formula  space group  functional  shear modulus [GPa]  Young's modulus [GPa]  Poisson ratio  density [g/cm³]  hydrostatic bulk modulus [GPa]  universal anisotropy index
Ba8Ag2Zn  C2/m  DFT (r2SCAN)  6.4  16.3  0.28  4.56  12.0  0.61
Sr2MgRh4Ge3  No. 115  DFT (r2SCAN)  44.4  117  0.32  7.27  109  0.27
La2Pt3AuAl4  P-4m2  DFT (r2SCAN)  22.9  64.7  0.41  9.76  119  3.5
TiTa2Mo5  I4/mmm  DFT (r2SCAN)  74.9  203  0.36  11.5  236  0.61